Calculated properties

DFT (r2SCAN) gives Ba2Mg5Zn12 (space group R-3m) a plasma frequency of 3.24 eV, a rms Fermi velocity of 4.96 ×10⁵ m/s, a resistivity times mean free path of 24.8 ×10⁻¹⁶ Ω m², a lowest plasma frequency of 3.11 eV, a highest plasma frequency of 3.31 eV and a resistivity times mean free path along best axis of 24.0 ×10⁻¹⁶ Ω m².
DFT (r2SCAN) predicts that InTi5S8 (space group C2/m) has a plasma frequency of 1.49 eV, a rms Fermi velocity of 2.07 ×10⁵ m/s, a resistivity times mean free path of 48.4 ×10⁻¹⁶ Ω m², a lowest plasma frequency of 0.89 eV, a highest plasma frequency of 1.97 eV and a resistivity times mean free path along best axis of 29.6 ×10⁻¹⁶ Ω m².